At the r2SCAN level, Gd$_{8}$Rh$_{5}$C$_{12}$ [C2/m] shows an enthalpy of formation of -0.45 eV/atom.
At the HSE06 level, a neutral vacant molybdenum site (Va$_\text{Mo}$) in Mo$_{2}$CrPtN [P4/mmm] (cell size N$_{atoms}$ = 30) (remark: doubtful) shows a net spin magnetic moment per cell of 5.448 μB and a maximum atom-resolved spin moment of 3.019 μB.
According to r2SCAN, Bi$_{2}$MnRhO$_{8}$ [Cmmm] has a G-modulus of 72.2 GPa, an E-modulus of 191 GPa, a transverse contraction ratio of 0.32, a crystal density of 8.04 g cm⁻³ and a bulk modulus of elasticity of 176 GPa.
According to r2SCAN+rVV10 shifted to the HSE06 gap, RbMgAsS3 [P21/m] has a calculated optical absorption onset relative to E$_{g}$ of 0.43 eV, an energy at which direct absorption first reaches 10 per micrometre of 2.84 eV, a 589 nm absorption coefficient due to k-conserving transitions of 0.00 per μm and an ideal PCE at 0.5 μm absorber thickness (direct transitions only) of 10.7 %.
According to r2SCAN, Ag$_{2}$CoV$_{2}$S$_{6}$ [C2/m] has an Ag 4d PDOS per atom integrated over occupied states of 9.8, an occupied Ag 4d band centre relative to the VBM of -3.74 eV, a Co 3d PDOS per atom integrated over occupied states of 7.6, an occupied Co 3d band centre relative to the VBM of -1.85 eV, a V 3d PDOS per atom integrated over occupied states of 3.7 and an occupied V 3d band centre relative to the VBM of -2.19 eV.
According to Boltzmann equation in r2SCAN, silver indium disulfide [Pna2$_{1}$] has a relative coherence contribution to the lattice thermal conductivity at 300 K (BTE, r2SCAN) of 11.51 %, a κ$_{ph}$ anisotropy ratio (max/min, 300 K, r2SCAN-BTE) of 1.17, a minimum principal component of κ$_{ph}$(300 K) from the BTE at the r²SCAN level of 0.82 W m-1 K-1, a mean ratio of phonon line width to phonon frequency at 300 K (DFT-BTE, r2SCAN) of 2.92 % and an isotropic average of the lattice thermal conductivity tensor at 300 K (Boltzmann transport, r2SCAN meta-GGA) of 0.88 W m-1 K-1.
At the r2SCAN level, Sc2Pd5Ge [Pbam] shows an enthalpy of formation of -0.81 eV/atom.
According to r2SCAN+U+rVV10, a (101)-oriented surface of CoPO$_{3}$F·3H$_{2}$O [P$\bar{1}$] (terminated by O over FH, from the bulk band edges) has a surface ionisation energy of 6.24 eV.
According to r2SCAN with HSE06 band edges, a molybdenum interstitial (Mo$_\text{i}$) in scheelite-type strontium molybdate(VI) (remark: further charges may be stable) has an E$_{ZPL}$ (hole capture, initial charge +1) of 3.02 eV, a Franck–Condon shift for hole capture at charge +1 of 0.86 eV, a mean phonon energy ħω for hole capture at q = +1 of 57 meV, a lower limit on the Huang–Rhys factor for hole capture by a center of charge +1 of 15.1, a classical energy barrier for hole capture by multiphonon emission at charge +1 of 1.34 eV and a luminescence peak if a centre of charge +1 captures a hole radiatively of 2.15 eV.
At the r2SCAN shifted to the HSE06 gap level, orthorhombic lead hafnium oxide [Pbam] shows a refractive index n along [100] at λ = 589 nm of 2.37, a refractive index along the b axis at 589 nm of 2.40 and a refractive index at 589 nm for light polarized along c of 2.39.
According to r2SCAN, DyOs2Si2 [I4/mmm] has a partial DOS of Dy 5d states at E$_{F}$ per eV and Dy atom of 0.55, a partial DOS of Os 5d states at E$_{F}$ per eV and Os atom of 0.69 and a partial DOS of Si 3p states at E$_{F}$ per eV and Si atom of 0.14.
According to r2SCAN+rVV10, BL AgC$_{2}$S$_{2}$O$_{6}$F$_{6}$ has an energy per unit area required to separate the layers of 0.16 J/m², an interlayer sliding stiffness of 10.0 GPa/nm and a gap between the layers' outermost nuclei of 2.236 angstrom.
According to r2SCAN, Ti$_{3}$VNi$_{2}$ [Pmma] has a d(log moment)/d(log volume) of 2.26 and a bulk modulus of elasticity of 147 GPa.
According to r2SCAN, Zr$_{3}$Pd$_{3}$Bi$_{4}$ [I$\bar{4}$3d] has a pressure coefficient of the band gap dE_g/dP of 0.6 meV/GPa, a calculated band gap volume deformation potential of -0.06 eV, a calculated dE_g^dir/d ln V of -0.64 eV and a bulk modulus of elasticity of 110 GPa.
At the r2SCAN level, Ca2ZnGe3 [Pmm2] shows a N(E$_{F}$) of 0.28 per eV per atom.
At the r2SCAN level, LiAsF6 [R-3] (at 300 K) shows a cubic anharmonic force as a percentage of the harmonic force at classical thermal displacements of 15, a 4ph percentage of the scattering rate of heat-carrying modes of 30 and a coherence contribution to lattice thermal conductivity in percent of 16.
At the r2SCAN level, SrPtGe$_{3}$ [I4mm] shows a pressure coefficient of the highest-frequency mode of 4.2 cm-1/GPa, a Grueneisen coefficient of the highest-lying vibrational mode of 1.65, a lowest Grüneisen parameter among modes from 50 cm-1 upward of 1.2 and a bulk modulus of elasticity of 89 GPa.
At the r2SCAN+U level, Bi$_{2}$FeGaO$_{6}$ [P1] shows a largest local moment of 3.77 μB, a net magnetization of 0.00 T and a min(E$_{non}$-FM) − E$_{FM}$ of -78 meV per magnetic atom.
According to HSE06, Pb on Bi's site in BiPO4 [P21/m] has an ε(+1/0) − E$_{v}$ of 1.03 eV, an E$_{c}$ − ε(+1/0) of 4.26 eV, an ε(0/−1) − E$_{v}$ of 1.03 eV and an E$_{c}$ − ε(0/−1) of 4.26 eV.
According to r2SCAN, Hf$_{3}$Ni [Pm$\bar{3}$n] has an enthalpy of formation of 0.00 eV/atom.
According to PET-MAD-S 1.6+D3(BJ) (machine-learned potential), SrNbOsGa [F-43m] has a min. optical phonon freq. at Γ (imag. as negative) of 129.0 1/cm.
According to r2SCAN shifted to the HSE06 gap+SOC, AuScTe$_{2}$ [P$\bar{4}$2$_{1}$m] has an ordinary refractive index at 589 nm of 5.05 and a refractive index at 589 nm for light polarized along c of 4.29.
At the LDA level, ZnHfN$_{2}$ [I$\bar{4}$2d] (+2.4% equibiaxial strain in (001)) shows an average high-frequency dielectric constant of 6.794, a mean long-wavelength refractive index of 2.607 and a birefringence n$_{∥}$ − n$_{⊥}$ relative to the optic axis of -0.001.
At the r2SCAN level, ScAgGa2 [P4/mmm] shows a V$_{zz}$(Ga) of 6.84 ×10²¹ V/m², an electric field gradient asymmetry η at the gallium nucleus of 0.15, a magnitude of C$_{Q}$(Ga) of 28.3 MHz and a highest Ga NQR frequency of 14.2 MHz.
At the r2SCAN+rVV10 level, monoclinic Ga$_{2}$O$_{3}$(100) deposited on chalcopyrite AgAlTe$_{2}$(103) shows a work per unit area to separate the interface into two free surfaces of 0.607 J/m², a shortest interatomic distance across the interface of 1.78 angstrom and an interfacial dipole shift of -0.862 eV.
At the r2SCAN+rVV10 with HSE06 band edges level, a vacant sulfur site (Va$_\text{S}$) in InAsS$_{3}$ [Cmc2$_{1}$] (Wyckoff site 4a, x = 0, y = 0.08, z = 0.34) (remark: further charges may be stable) shows an ε(+2/0) − E$_{v}$ of 1.00 eV, an E$_{c}$ − ε(+2/0) of 0.50 eV, an ε(0/−2) − E$_{v}$ of 1.09 eV and an E$_{c}$ − ε(0/−2) of 0.41 eV.
At the r2SCAN level, Bi$_{6}$AuO$_{12}$ [R$\bar{3}$] shows a partial DOS of Bi 6s states at E$_{F}$ per eV and Bi atom of 0.24, a partial DOS of Bi 6p states at E$_{F}$ per eV and Bi atom of 0.071, a partial DOS of Au 5d states at E$_{F}$ per eV and Au atom of 0.49 and a partial DOS of O 2p states at E$_{F}$ per eV and O atom of 0.53.
According to r2SCAN+U, Mn3Ti3Te2O16 [Cm] has a m$_{e}$* of 6.10 m_0.
At the r2SCAN level, TaCoNiCu [Pmmm] shows a min. optical phonon freq. at Γ (imag. as negative) of 134.3 1/cm.
At the r2SCAN with HSE06 band edges level, scandium at the hafnium position (Sc$_\text{Hf}$) in hafnium(IV) sulfide [Fd$\bar{3}$m] (at the chemical potential limit most favorable to the defect) (remark: further charges may be stable) shows a charge-state +1 formation energy (E$_{F}$ at the VB maximum) of 1.14 eV and a charge-state -1 formation energy (E$_{F}$ at the VB maximum) of 1.25 eV.
According to r2SCAN, BaHf(AsO$_{4}$)$_{2}$ [C2/m] (remark: has imaginary modes; without LO-TO splitting) has a maximum zone-center phonon frequency (no LO-TO splitting) of 960 1/cm.
According to r2SCAN, SrCu$_{2}$SiS$_{4}$ [I$\bar{4}$2m] has a G-modulus of 23 GPa and an E-modulus of 62 GPa.